First-principles data

tetragonal Zr-Cr-Ni compound Zr2CrNi9 (space group P4/mmm) by r2SCAN → convex hull distance ΔE_hull 61 meV atom⁻¹, E_coh 4.97 eV/atom, density of states at the Fermi energy 0.66 per eV per atom, band-structure Sommerfeld coefficient γ_band 18.7 mJ/(mol K²), mass per unit volume 8.63 g/cm³
orthorhombic Ti3PdPt2In2Al (space group Amm2) by r2SCAN → convex hull distance ΔE_hull 30 meV atom⁻¹, E_coh 4.95 eV/atom, density of states at the Fermi energy 0.20 per eV per atom, band-structure Sommerfeld coefficient γ_band 4.32 mJ/(mol K²), mass per unit volume 9.82 g/cm³, formation energy per atom including spin-orbit coupling -0.732 eV/atom
orthorhombic Th-Tl compound ThTl (space group Pbcm) by r2SCAN → convex hull distance ΔE_hull 0.0 meV atom⁻¹, E_coh 4.27 eV/atom, density of states at the Fermi energy 0.83 per eV per atom, band-structure Sommerfeld coefficient γ_band 3.90 mJ/(mol K²), mass per unit volume 12.12 g/cm³, formation energy per atom including spin-orbit coupling -0.319 eV/atom
tetragonal Hf-Ir-Au compound Hf2IrAu (space group P4/mmm) by r2SCAN → convex hull distance ΔE_hull 115 meV atom⁻¹, E_coh 6.52 eV/atom, density of states at the Fermi energy 0.70 per eV per atom, band-structure Sommerfeld coefficient γ_band 6.56 mJ/(mol K²), mass per unit volume 16.85 g/cm³, formation energy per atom including spin-orbit coupling -0.720 eV/atom
tetragonal Mg-Ir-Ga compound MgIr2Ga (space group P4/mmm) by r2SCAN → convex hull distance ΔE_hull 8 meV atom⁻¹, E_coh 5.20 eV/atom, density of states at the Fermi energy 0.22 per eV per atom, band-structure Sommerfeld coefficient γ_band 2.08 mJ/(mol K²), mass per unit volume 13.99 g/cm³, formation energy per atom including spin-orbit coupling -0.473 eV/atom
CoPt3 (space group I4/mmm) by r2SCAN → convex hull distance ΔE_hull 45 meV atom⁻¹, E_coh 5.53 eV/atom, density of states at the Fermi energy 1.01 per eV per atom, band-structure Sommerfeld coefficient γ_band 9.56 mJ/(mol K²), mass per unit volume 18.49 g/cm³, formation energy per atom including spin-orbit coupling -0.081 eV/atom
rhombohedral lanthanum hafnium nitride LaHfN2 (space group R-3m) by r2SCAN → convex hull distance ΔE_hull 0.0 meV atom⁻¹, E_coh 6.74 eV/atom, density of states at the Fermi energy 0.27 per eV per atom, band-structure Sommerfeld coefficient γ_band 2.52 mJ/(mol K²), mass per unit volume 10.02 g/cm³, formation energy per atom including spin-orbit coupling -1.774 eV/atom
tetragonal Pd7AsP2 (space group I4/mmm) by r2SCAN → convex hull distance ΔE_hull 76 meV atom⁻¹, E_coh 4.24 eV/atom, density of states at the Fermi energy 0.50 per eV per atom, band-structure Sommerfeld coefficient γ_band 11.7 mJ/(mol K²), mass per unit volume 9.61 g/cm³
rhombohedral niobium disulfide (NbS2) (space group R-3m) by r2SCAN+rVV10 → convex hull distance ΔE_hull 72 meV atom⁻¹, E_coh 5.46 eV/atom, density of states at the Fermi energy 0.63 per eV per atom, band-structure Sommerfeld coefficient γ_band 4.44 mJ/(mol K²), mass per unit volume 4.08 g/cm³ [observed: NbS2 (2H, P63/mmc): Sommerfeld coefficient = 18 mJ/(mol K²) (approximate value); NbS2 (phase not stated): cohesive energy = 5.68 eV per atom; NbS2 (rhombohedral, R3m): density = 4.4 g/cm³ (298 K)]
Ca3Au3Zn8 (space group Immm) by r2SCAN → convex hull distance ΔE_hull 55 meV atom⁻¹, E_coh 2.43 eV/atom, density of states at the Fermi energy 0.41 per eV per atom, band-structure Sommerfeld coefficient γ_band 13.7 mJ/(mol K²), mass per unit volume 7.83 g/cm³, formation energy per atom including spin-orbit coupling -0.421 eV/atom
hexagonal Zr4SnAsN2 (space group P-6m2) by r2SCAN → convex hull distance ΔE_hull 102 meV atom⁻¹, E_coh 6.18 eV/atom, density of states at the Fermi energy 0.32 per eV per atom, band-structure Sommerfeld coefficient γ_band 6.00 mJ/(mol K²), mass per unit volume 7.32 g/cm³, formation energy per atom including spin-orbit coupling -1.368 eV/atom
tetragonal ordered RhIn0.5Ga0.5 (space group P4/mmm) by r2SCAN → convex hull distance ΔE_hull 9 meV atom⁻¹, E_coh 4.65 eV/atom, density of states at the Fermi energy 0.30 per eV per atom, band-structure Sommerfeld coefficient γ_band 1.44 mJ/(mol K²), mass per unit volume 10.81 g/cm³
trigonal La-Pd-Zn-Al compound La3Pd6Zn2Al (space group P-3m1) by r2SCAN → convex hull distance ΔE_hull 107 meV atom⁻¹, E_coh 4.30 eV/atom, density of states at the Fermi energy 0.48 per eV per atom, band-structure Sommerfeld coefficient γ_band 13.7 mJ/(mol K²), mass per unit volume 8.09 g/cm³
ZrAg2Au (space group I-4m2) by r2SCAN → convex hull distance ΔE_hull 82 meV atom⁻¹, E_coh 3.93 eV/atom, density of states at the Fermi energy 0.61 per eV per atom, band-structure Sommerfeld coefficient γ_band 5.72 mJ/(mol K²), mass per unit volume 11.41 g/cm³, formation energy per atom including spin-orbit coupling -0.233 eV/atom
monoclinic rubidium praseodymium uranium sulfide Rb2PrUS4 (space group P2/m) by r2SCAN+rVV10 → convex hull distance ΔE_hull 0.0 meV atom⁻¹, density of states at the Fermi energy 0.06 per eV per atom, band-structure Sommerfeld coefficient γ_band 1.12 mJ/(mol K²), mass per unit volume 4.84 g/cm³, net magnetic moment excluding 4f moments 3 μB per formula unit
tetragonal Sr8P5Te (space group I-4) by r2SCAN+rVV10 → convex hull distance ΔE_hull 16 meV atom⁻¹, E_coh 3.93 eV/atom, density of states at the Fermi energy 0.58 per eV per atom, band-structure Sommerfeld coefficient γ_band 19.3 mJ/(mol K²), mass per unit volume 4.02 g/cm³, formation energy per atom including spin-orbit coupling -1.373 eV/atom
tetragonal nickel indium arsenide Ni5InAs (space group P4/mmm) by r2SCAN → convex hull distance ΔE_hull 2 meV atom⁻¹, E_coh 4.25 eV/atom, density of states at the Fermi energy 0.18 per eV per atom, band-structure Sommerfeld coefficient γ_band 2.94 mJ/(mol K²), mass per unit volume 8.96 g/cm³
monoclinic ordered RuTe0.5Se1.5 (space group Pm) by r2SCAN+rVV10 → convex hull distance ΔE_hull 142 meV atom⁻¹, E_coh 4.37 eV/atom, density of states at the Fermi energy 0.15 per eV per atom, band-structure Sommerfeld coefficient γ_band 1.08 mJ/(mol K²), mass per unit volume 7.46 g/cm³, formation energy per atom including spin-orbit coupling -0.372 eV/atom
monoclinic thallium rhodium fluoride Tl2RhF8 (space group C2/m) by r2SCAN → convex hull distance ΔE_hull 70 meV atom⁻¹, E_coh 3.39 eV/atom, density of states at the Fermi energy 0.22 per eV per atom, band-structure Sommerfeld coefficient γ_band 5.6 mJ/(mol K²), mass per unit volume 7.25 g/cm³, formation energy per atom including spin-orbit coupling -1.850 eV/atom
monoclinic Sc6CSe2 (space group P2_1/c) by r2SCAN → convex hull distance ΔE_hull 56 meV atom⁻¹, E_coh 5.07 eV/atom, density of states at the Fermi energy 0.85 per eV per atom, band-structure Sommerfeld coefficient γ_band 18.09 mJ/(mol K²), mass per unit volume 4.13 g/cm³
cubic Sr-La-Ir compound SrLaIr4 (space group F-43m) by r2SCAN → convex hull distance ΔE_hull 17 meV atom⁻¹, E_coh 6.27 eV/atom, density of states at the Fermi energy 1.05 per eV per atom, band-structure Sommerfeld coefficient γ_band 14.82 mJ/(mol K²), mass per unit volume 14.47 g/cm³, formation energy per atom including spin-orbit coupling -0.563 eV/atom
Ir2VGa (space group I4/mmm) by r2SCAN → convex hull distance ΔE_hull 8 meV atom⁻¹, E_coh 5.99 eV/atom, density of states at the Fermi energy 0.56 per eV per atom, band-structure Sommerfeld coefficient γ_band 5.24 mJ/(mol K²), mass per unit volume 15.14 g/cm³, formation energy per atom including spin-orbit coupling -0.536 eV/atom
tetragonal barium bismuth phosphide Ba5BiP2 (space group I4/mcm) by r2SCAN+rVV10 → convex hull distance ΔE_hull 0.0 meV atom⁻¹, E_coh 3.80 eV/atom, density of states at the Fermi energy 0.08 per eV per atom, band-structure Sommerfeld coefficient γ_band 1.60 mJ/(mol K²), mass per unit volume 5.21 g/cm³, formation energy per atom including spin-orbit coupling -1.201 eV/atom
orthorhombic Tl2BiSbSe4 (space group Imma) by r2SCAN+rVV10 → convex hull distance ΔE_hull 18 meV atom⁻¹, E_coh 3.04 eV/atom, density of states at the Fermi energy 0.006 per eV per atom, band-structure Sommerfeld coefficient γ_band 0.120 mJ/(mol K²), mass per unit volume 7.67 g/cm³, formation energy per atom including spin-orbit coupling -0.366 eV/atom
tetragonal strontium gold silicide SrAu2Si2 (space group I4/mmm) by r2SCAN → convex hull distance ΔE_hull 7 meV atom⁻¹, E_coh 4.12 eV/atom, density of states at the Fermi energy 0.30 per eV per atom, band-structure Sommerfeld coefficient γ_band 3.50 mJ/(mol K²), mass per unit volume 9.00 g/cm³, formation energy per atom including spin-orbit coupling -0.538 eV/atom
cubic magnesium antimonide Mg7Sb (space group Fm-3m) by r2SCAN → convex hull distance ΔE_hull 81 meV atom⁻¹, E_coh 1.90 eV/atom, density of states at the Fermi energy 0.37 per eV per atom, band-structure Sommerfeld coefficient γ_band 6.88 mJ/(mol K²), mass per unit volume 2.68 g/cm³, formation energy per atom including spin-orbit coupling -0.080 eV/atom
orthorhombic Zr-Rh-Pd compound Zr6Rh5Pd (space group Immm) by r2SCAN → convex hull distance ΔE_hull 79 meV atom⁻¹, E_coh 6.21 eV/atom, density of states at the Fermi energy 0.80 per eV per atom, band-structure Sommerfeld coefficient γ_band 22.6 mJ/(mol K²), mass per unit volume 9.06 g/cm³
monoclinic Ni-Pd-Cu compound Ni2Pd4Cu3 (space group C2/m) by r2SCAN → convex hull distance ΔE_hull 63 meV atom⁻¹, E_coh 4.18 eV/atom, density of states at the Fermi energy 0.72 per eV per atom, band-structure Sommerfeld coefficient γ_band 15.39 mJ/(mol K²), mass per unit volume 10.45 g/cm³
orthorhombic strontium titanium oxide Sr4Ti4O11 (space group Amm2) by r2SCAN+U → convex hull distance ΔE_hull 45 meV atom⁻¹, density of states at the Fermi energy 0.19 per eV per atom, band-structure Sommerfeld coefficient γ_band 8.7 mJ/(mol K²), mass per unit volume 4.95 g/cm³
rhombohedral Ba-Ni-Rh compound BaNi2Rh (space group R-3m) by r2SCAN → convex hull distance ΔE_hull 45 meV atom⁻¹, E_coh 4.26 eV/atom, density of states at the Fermi energy 1.43 per eV per atom, band-structure Sommerfeld coefficient γ_band 13.48 mJ/(mol K²), mass per unit volume 7.21 g/cm³
Ca3RhGa3 (space group C2/m) by r2SCAN → convex hull distance ΔE_hull 24 meV atom⁻¹, E_coh 3.50 eV/atom, density of states at the Fermi energy 0.60 per eV per atom, band-structure Sommerfeld coefficient γ_band 9.80 mJ/(mol K²), mass per unit volume 4.39 g/cm³
orthorhombic silver lead cadmium oxide AgPbCdO4 (space group Imma) by r2SCAN → convex hull distance ΔE_hull 61 meV atom⁻¹, E_coh 3.37 eV/atom, density of states at the Fermi energy 0.06 per eV per atom, band-structure Sommerfeld coefficient γ_band 1.05 mJ/(mol K²), mass per unit volume 7.90 g/cm³, formation energy per atom including spin-orbit coupling -0.750 eV/atom